Formula	Space group	Theory	Result
GeIrTe4	C2/m, #12	r²SCAN+rVV10	DOS at EF with SOC 0.40 per eV per atom
LaIr2Sn2	I4/mmm	DFT-r2SCAN	DOS at EF with SOC 0.68 per eV per atom
Ni2Rh5Pt	I4/mmm	DFT-r2SCAN	DOS at EF with SOC 1.00 per eV per atom; cohesion energy calculated with SO coupling 5.08 eV/atom
Fe2Pt4Cu3	C2/m, #12	DFT-r2SCAN	DOS at EF with SOC 0.41 per eV per atom; cohesion energy calculated with SO coupling 4.84 eV/atom
NaNiPaTe3	P2_1/m, #11	r²SCAN+rVV10	DOS at EF with SOC 0.50 per eV per atom
V2WMn3	P4/mmm, #123	DFT-r2SCAN	DOS at EF with SOC 0.64 per eV per atom; cohesion energy calculated with SO coupling 4.48 eV/atom
U3Ga5	Cmcm, #63	DFT-r2SCAN	DOS at EF with SOC 0.80 per eV per atom
Ca4NiAu	C2/c, #15	DFT-r2SCAN	DOS at EF with SOC 0.58 per eV per atom
ZrAuGaAl	Pmmm, #47	DFT-r2SCAN	DOS at EF with SOC 0.38 per eV per atom
La3Pt4Ge6	P2_1/m, #11	DFT-r2SCAN	DOS at EF with SOC 0.36 per eV per atom
MgGaSn	P-1	DFT-r2SCAN	DOS at EF with SOC 0.31 per eV per atom
Au6In2Sn	C2/m	DFT-r2SCAN	DOS at EF with SOC 0.30 per eV per atom